According to r2SCAN+SOC, p-type carriers in orthorhombic BiTaO<sub>4</sub> [Pnc2, no. 30] has a S (900 K, doping 1e+18 cm⁻³) of 817 μV/K, a S (900 K, doping 1e+19 cm⁻³) of 619 μV/K, a S (900 K, doping 1e+20 cm⁻³) of 421 μV/K and a S (900 K, doping 1e+21 cm⁻³) of 226 μV/K.
According to HSE06+SOC, n-type conduction in hexagonal perovskite Ba<sub>5</sub>Nb<sub>4</sub>O<sub>15</sub> has a S (900 K, doping 1e+18 cm⁻³) of -772 μV/K, a S (900 K, doping 1e+19 cm⁻³) of -574 μV/K, a S (900 K, doping 1e+20 cm⁻³) of -378 μV/K and a S (900 K, doping 1e+21 cm⁻³) of -192 μV/K.
At the HSE06+SOC level, n-type conduction in triclinic Cs<sub>2</sub>PSe<sub>5</sub> [P-1, no. 2] shows a S (900 K, doping 1e+18 cm⁻³) of -672 μV/K, a S (900 K, doping 1e+19 cm⁻³) of -474 μV/K, a S (900 K, doping 1e+20 cm⁻³) of -276 μV/K and a S (900 K, doping 1e+21 cm⁻³) of -76 μV/K.
According to r2SCAN+SOC, n-type conduction in orthorhombic MgCd<sub>3</sub>Te<sub>4</sub> [Amm2, no. 38] has a S (900 K, doping 1e+18 cm⁻³) of -373 μV/K, a S (900 K, doping 1e+19 cm⁻³) of -189 μV/K and a S (900 K, doping 1e+20 cm⁻³) of -70 μV/K.
At the r2SCAN+SOC level, p-type carriers in orthorhombic PdPtS<sub>2</sub> [Pmmm, no. 47] (remark: The undoped crystal's own electrons and holes change the coefficient by 10 μV/K or more up to 10¹⁹ per cm³ at 300 K, up to 10²⁰ at 600 K and up to 10²⁰ at 900 K, and the second set's often at heavier doping and lower temperature too. Those values hang on the gap, and on giving electrons and holes the same relaxation time. r2SCAN usually makes a gap too narrow. HSE06 gives these bands a gap of 0.96 eV) shows a S (900 K, doping 1e+18 cm⁻³) of 5 μV/K, a S (900 K, doping 1e+19 cm⁻³) of 21 μV/K, a S (900 K, doping 1e+20 cm⁻³) of 158 μV/K and a S (900 K, doping 1e+21 cm⁻³) of 186 μV/K.
At the HSE06+SOC level, electrons in LiInP2O7 [P21] shows a S (900 K, doping 1e+18 cm⁻³) of -558 μV/K, a S (900 K, doping 1e+19 cm⁻³) of -361 μV/K and a S (900 K, doping 1e+20 cm⁻³) of -176 μV/K.
According to r2SCAN+SOC, n-type conduction in monoclinic Sr<sub>2</sub>Al<sub>2</sub>GeO<sub>7</sub> [P2<sub>1</sub>, no. 4] has a S (900 K, doping 1e+18 cm⁻³) of -534 μV/K, a S (900 K, doping 1e+19 cm⁻³) of -338 μV/K and a S (900 K, doping 1e+20 cm⁻³) of -156 μV/K.
At the HSE06+SOC level, n-type conduction in tetragonal Ta<sub>2</sub>NiRuSn<sub>2</sub> [I-42d, no. 122] shows a S (900 K, doping 1e+18 cm⁻³) of -232 μV/K, a S (900 K, doping 1e+19 cm⁻³) of -400 μV/K, a S (900 K, doping 1e+20 cm⁻³) of -249 μV/K and a S (900 K, doping 1e+21 cm⁻³) of -94 μV/K.